Calculated properties

1. GaInY₂ [P4/mmm]: DFT-r2SCAN mean interband ε2 from 800 to 2500 nm 32
2. Ba3PdP [P21/c]: r²SCAN+rVV10 computed band gap 0.00 eV